First-principles data

zuktamrurite (iron diphosphide), (101) slab, P-terminated, with Fe beneath, from the bulk band edges by hybrid DFT (HSE06) => surface EA 3.9 eV
LiNO3·3H2O (110) in Cmcm, no. 63, H-terminated, with OH beneath, from the bulk band edges by r2SCAN+rVV10 => surface EA 2.7 eV
C4H20MnN4O18V6 (01-1) in P-1, no. 2, terminated by H (out of O2H2), with a half layer of H, COH (out of C2OH2), a half layer of H, 2 N, CH (out of C2OH2), a half layer of H, VO2, H, O2H (out of O2H2) and O beneath, from the bulk band edges by hybrid DFT (HSE06) => surface EA 3.3 eV
BaAgAsS3 in C2/m, (11-1) surface, ending in half a plane of S over As, from the bulk band edges by r2SCAN+rVV10 => surface EA 4.5 eV
Pb3Sn2S5 in C2/m, (100) surface, 10.6 Å film by r2SCAN+rVV10 => surface EA 4.7 eV
C4H12CaO10 (001) in P-1, no. 2, O-terminated, with H beneath, from the bulk band edges by r2SCAN+rVV10 => surface EA 2.2 eV
YCuSe2 in C2/m, (100) surface, ending in Cu over Se, from the bulk band edges by hybrid DFT (HSE06) => surface EA 3.7 eV
magnesium aluminum fluoride MgAlF5 in Immm, no. 71, (110) slab, terminated by a half layer of F, with F and MgAlF2 beneath, from the bulk band edges by DFT (r2SCAN) => surface EA 2.2 eV